Computed values

With r2SCAN meta-GGA, we obtain for Ga3PtNi2 [Cmmm, #65] a density of 9.54 g/cm³, an atomization energy per atom of 4.41 eV per atom and a density of states at the Fermi level of 0.35 per eV per atom. With r2SCAN meta-GGA, we obtain for AuIrLa2 [P21/m, #11] a density of 10.61 g/cm³, an atomization energy per atom of 5.49 eV per atom and a density of states at the Fermi level of 0.701 per eV per atom. With r2SCAN+U, we obtain for NbCrF6 [I4/m, #87] a density of 3.29 g/cm³ and an energy above the convex hull of competing phases of 36 meV/atom. Calculations on Na2Sr2PbO5 [P-1] with r2SCAN meta-GGA yield a density of 5.71 g/cm³, an energy above the convex hull of competing phases of 32 meV/atom and an atomization energy per atom of 4.33 eV per atom.